{"formula": "YC6", "sg": "#221", "xc": "r2SCAN meta-GGA", "remark": "doubtful", "unit cell volume (7 atoms) [Å³]": 67.01, "volume per atom [Å³]": 9.573}
{"formula": "PbSn2SSe2", "sg": "#164", "xc": "optB86b-vdW", "unit cell volume [Å³]": 161.0, "number of atoms in the cell": 6}
{"formula": "La5Ge4", "sg": "#62", "xc": "r²SCAN+rVV10", "cell volume (36 atoms) [Å³]": 1027, "volume per atom [Å³]": 28.54}
{"formula": "Fe5Co4Ni", "sg": "#123", "xc": "MACE-MPA-0 (machine-learned potential)", "unit cell volume [Å³]": 116.9, "number of atoms in the cell": 10}
{"formula": "Ru2CuAl", "sg": "#99", "xc": "PET-MAD-S 1.6 (machine-learned potential)", "unit cell volume [Å³]": 52.18, "number of atoms in the cell": 4}
{"formula": "Na6S2O8FCl", "sg": "#225", "xc": "DFT (PBEsol)", "unit cell volume (72 atoms) [Å³]": 1023}
{"formula": "Ba2Mg2PbGe", "sg": "#74", "xc": "r2SCAN meta-GGA", "unit cell volume [Å³]": 758.0, "number of atoms in the cell": 24}
{"formula": "MoAlSi", "sg": "Fdd2", "xc": "r2SCAN meta-GGA", "unit cell volume (24 atoms) [Å³]": 340.3, "volume per atom [Å³]": 14.18}
{"formula": "VSnO4", "sg": "#65", "xc": "DFT (PBEsol)", "volume of the conventional unit cell [Å³]": 131.1, "number of atoms in the cell": 12}
{"formula": "Ca2Ag3Ga", "sg": "R-3m", "xc": "PET-OMat-S (machine-learned potential)", "cell volume V (hexagonal axes) [Å³]": 397.7, "number of atoms in the cell": 18}
{"formula": "In2Sn3I2", "sg": "#115", "xc": "r²SCAN+rVV10", "unit cell volume [Å³]": 269.7, "number of atoms in the cell": 7}
{"formula": "Mg2Au2Al", "sg": "#12", "xc": "HSE06 hybrid DFT", "unit cell volume [Å³]": 188.9, "number of atoms in the cell": 10}